Simulation summary

r²SCAN+D3(BJ) gives tetragonal Ba3Lu2S6 [I4/mmm] a unit cell volume (Z = 2) of 635.5 Å³.
PET-OMat-S (machine-learned potential) predicts that YCo2B2 [I4/mmm] has a unit cell volume of 118.6 Å³ and a number of formula units Z of 2.
MACE-MPA-0+D3(BJ) (machine-learned potential) predicts that triclinic Si3GeN4O2 [P1] has a unit cell volume of 123.5 Å³ and a number of formula units Z of 1.
r²SCAN predicts that tetragonal Ag2AuAl [P4/nmm] has a unit cell volume of 133.6 Å³ and a number of formula units Z of 2.
GGA-PBE gives trigonal Hg2SSe [P3m1] a unit cell volume of 115.8 Å³ and a number of atoms in the cell of 4.
r²SCAN predicts that CaCd2Sb2 [P-3m1] has a unit cell volume of 145.3 Å³, a number of atoms in the cell of 5 and a volume per atom of 29.06 Å³.
r²SCAN gives monoclinic NaLiPtCuSn2 [P2_1/c] a unit cell volume (Z = 4) of 484.1 Å³.
GGA-PBEsol gives monoclinic Ba3SrSn2S8 [C2] a unit cell volume of 797.3 Å³ and a number of formula units Z of 2.